Calculated properties

derived from r²SCAN and from the RPA on formation and cohesion (on PBE's orbitals) predicts that tetragonal cesium azide has a RPA correction to the formation energy of 0.16 eV/atom.